galena (PbS)
functional: vdW-DF-cx
volume of the unit cell: 207.0 Å³
number of atoms in the cell: 8
volume per atom: 25.88 Å³

A15 Ta3Sn
functional: optB88-vdW
conventional cell volume: 151.1 Å³
number of atoms in the cell: 8

MgCdPb2P4 (I-4)
functional: PET-OMat-S+D3(BJ) (machine-learned potential)
unit-cell volume (16 atoms): 422.1 Å³

Zn3AlAs3 (zinc aluminum arsenide) (Cm)
functional: r²SCAN+rVV10
volume of the conventional unit cell: 289.9 Å³
number of atoms in the cell: 14
volume per atom: 20.71 Å³

Ag3Te2 (P-421m)
functional: HSE06
unit cell volume (Z = 2): 266.9 Å³

IrSbTe (P213)
functional: LAK
unit cell volume: 279.0 Å³
number of formula units Z: 4

Nb-W-Co compound NbW4Co5 (P4/mmm)
functional: BLYP
volume of the unit cell (Z = 1): 139.8 Å³
volume per atom: 13.98 Å³

TlAlPAs (Cc)
functional: rVV10
cell volume: 417.7 Å³
number of atoms in the cell: 16

Hf2ZrGeO8 (Pmm2)
functional: MACE-MPA-0 (machine-learned potential)
cell volume: 134.5 Å³
number of formula units Z: 1

MgMnScO4 (R-3m)
functional: r²SCAN+U
unit cell volume (hexagonal axes): 475.9 Å³
number of formula units Z: 6

Ag-Hg-Cu compound AgHg2Cu3 (P-3m1)
functional: PBEsol
volume of the unit cell: 90.64 Å³
number of atoms in the cell: 6

Nb-Mo compound Nb3Mo5 (P4/mmm)
functional: r²SCAN
cell volume V (Z = 1): 131.4 Å³

InGa2AlAs4 (I-42m)
functional: WC
unit-cell volume: 386.7 Å³
number of atoms in the cell: 16

CaMgGe (Pnma)
functional: r²SCAN
unit-cell volume (Z = 4): 276.2 Å³

Ba-Zn-Ga compound BaZnGa3 (I-4m2)
functional: PBEsol
unit cell volume: 213.4 Å³
number of formula units Z: 2
volume per atom: 21.34 Å³

ScInS2 (scandium indium sulfide) (P63/mmc)
functional: r²SCAN
cell volume: 180.2 Å³
number of formula units Z: 2

C16H22Br6F2As2Sn (P-1)
functional: LDA
cell volume V (Z = 1): 602.6 Å³
volume per atom: 12.30 Å³

NbPtS4 (niobium platinum sulfide) (P2/m)
functional: r²SCAN+D3(BJ)
volume of the conventional unit cell: 118.0 Å³
number of formula units Z: 1

SnReS3Se (C2/m)
functional: rev-vdW-DF2
volume of the conventional unit cell: 502.3 Å³
number of atoms in the cell: 24

RaCrN3 (radium chromium nitride) (P21/m)
functional: r²SCAN
cell volume V: 157.8 Å³
number of formula units Z: 2

Au-Hg compound AuHg (P63/mmc)
functional: r²SCAN
cell volume: 92.45 Å³
number of atoms in the cell: 4

C7H7NO3 (P-1)
functional: r²SCAN+rVV10
unit cell volume: 314.6 Å³
number of atoms in the cell: 36

Mg-Zr compound MgZr2 (C2/m)
functional: SevenNet-l3i5 (machine-learned potential)
unit cell volume (6 atoms): 141.8 Å³

Li2MnFeO4 (lithium manganese iron oxide) (I-4m2)
functional: MACE-MPA-0 (machine-learned potential)
unit cell volume: 153.2 Å³
number of formula units Z: 2
volume per atom: 9.577 Å³

Cs2LiMnF6 (cesium lithium manganese fluoride) (Fm-3m)
functional: PBEsol
cell volume: 611.3 Å³
number of formula units Z: 4
volume per atom: 15.28 Å³

TiSnWO7 (titanium tin tungsten oxide) (P21/c)
functional: r²SCAN+rVV10
volume of the unit cell (Z = 4): 450.8 Å³

Cs3Na2Os2O11 (cesium sodium osmium oxide) (P1)
functional: r²SCAN
unit cell volume (Z = 1): 341.1 Å³

SrGaAlTe2S2 (Pnc2)
functional: optB88-vdW
cell volume V: 406.9 Å³
number of formula units Z: 2

RbCuZnSe2 (Cmme)
functional: HISS
cell volume: 529.7 Å³
number of atoms in the cell: 20

Mo4Cr3WMn4Ga4 (P-43m)
functional: r²SCAN
remark: doubtful
cell volume V: 233.6 Å³
number of atoms in the cell: 16
volume per atom: 14.60 Å³

Co-Pt compound CoPt7 (I4/mmm)
functional: PBEsol
unit-cell volume: 232.7 Å³
number of atoms in the cell: 16

Ge (Ia-3)
functional: LDA
volume of the unit cell: 326.2 Å³
number of atoms in the cell: 16
volume per atom: 20.39 Å³